Simulation summary

Crystal & Symmetry & Functional & Result \\
\hline
Au$_4$Rb$_2$K$_4$BrCl & I$\bar{4}$m2 & DFT-PBEsol & max. Γ phonon freq. (computed cell) 144.0 1/cm; excess enthalpy over a mechanical mixture of I4/mmm Rb$_6$Au$_4$BrCl and I4/mmm K$_6$Au$_4$BrCl 1.333 meV per atom \\
InAlTi$_6$N$_2$ & Fm$\bar{3}$m & PET-OMAD-S (machine-learned potential) & max. Γ phonon freq. (computed cell) 636.6 1/cm; excess enthalpy over a mechanical mixture of Pm$\bar{3}$m Ti$_3$InN and Pm$\bar{3}$m Ti$_3$AlN 3.423 meV per atom \\
CaSb$_2$O$_6$ & C2/m & DFT-PBEsol & max. Γ phonon freq. (computed cell) 757.0 1/cm \\
HgAg$_2$GeO$_4$ & Ama2 & DFT-PBEsol & max. Γ phonon freq. (computed cell) 705.1 1/cm; relative energy E$_{rel}$ (reference: Fmm2 ordering) 6.137 meV per atom \\
Bi$_3$SbS$_4$F$_4$ & Pm & PET-MAD-S 1.6+D3(BJ) (machine-learned potential) & max. Γ phonon freq. (computed cell) 336.6 1/cm \\
GaZn$_2$NaO$_4$ & I$\bar{4}$2m & DFT-HSE06 & max. Γ phonon freq. (computed cell) 660.5 1/cm \\
IrBaNa$_2$O$_4$ & I$\bar{4}$m2 & SevenNet-0 (machine-learned potential) & max. Γ phonon freq. (computed cell) 688.8 1/cm \\
Au$_2$TlRbTe$_2$ & C2/m & DFT-PBEsol & max. Γ phonon freq. (computed cell) 154.1 1/cm \\
PbMg$_2$Se$_3$ & C2/m & DFT-PBEsol & max. Γ phonon freq. (computed cell) 294.2 1/cm \\
Sn$_4$Se$_3$S & Cm & DFT-r2SCAN & max. Γ phonon freq. (computed cell) 273.6 1/cm; excess enthalpy over a mechanical mixture of I4/m SnS and I4/m SnSe 2.931 meV per atom \\
CaSr$_2$S$_3$ & P$\bar{3}$m1 & DFT-PBEsol & max. Γ phonon freq. (computed cell) 288.9 1/cm \\
NbOI$_2$ & C2/m & rVV10 & max. Γ phonon freq. (computed cell) 286.2 1/cm \\
Rh$_2$Zr$_2$AsP & P$\bar{4}$m2 & r2SCAN+D3(BJ)-ATM & max. Γ phonon freq. (computed cell) 296.8 1/cm \\
Al$_2$Rb$_2$SiGe & Amm2 & DFT-PBEsol & max. Γ phonon freq. (computed cell) 426.7 1/cm \\
CsCl-type ZnSc & - & PET-OMat-S (machine-learned potential) & max. Γ phonon freq. (computed cell) 205.4 1/cm \\
orthorhombic SSeSn$_3$Te & #44 & PET-OMat-S (machine-learned potential) & max. Γ phonon freq. (computed cell) 163.4 1/cm \\
CoPt4Ge3 & I4/mmm & PET-OMat-S (machine-learned potential) & max. Γ phonon freq. (computed cell) 196.2 1/cm \\
BaSrLaNbO6 & Cm & HISS & max. Γ phonon freq. (computed cell) 800.0 1/cm \\
K3RbSeTe & R3m & DFT-r2SCAN & max. Γ phonon freq. (computed cell) 125.5 1/cm; excess enthalpy over a mechanical mixture of R$\bar{3}$m Rb$_4$SeTe and R$\bar{3}$m K$_4$SeTe 0.646 meV per atom \\
TaZrSrBaO$_6$ & P4/nmm & SevenNet-0 (machine-learned potential) & max. Γ phonon freq. (computed cell) 690.7 1/cm; relative energy E$_{rel}$ (reference: F$\bar{4}$3m ordering) -2.977 meV per atom \\
Y2Zr2BiSb & Cmmm & SevenNet-0 (machine-learned potential) & max. Γ phonon freq. (computed cell) 154.9 1/cm; relative energy E$_{rel}$ (reference: Cmcm ordering) -3.218 meV per atom \\
Mg$_2$NaCsAs$_2$ & P4mm & DFT-r2SCAN & max. Γ phonon freq. (computed cell) 353.6 1/cm \\
BaTeSeS & Pmm2 & PET-OMAD-S (machine-learned potential) & max. Γ phonon freq. (computed cell) 183.9 1/cm \\
Zn2SSe & C2 & DFT-r2SCAN & max. Γ phonon freq. (computed cell) 307.6 1/cm \\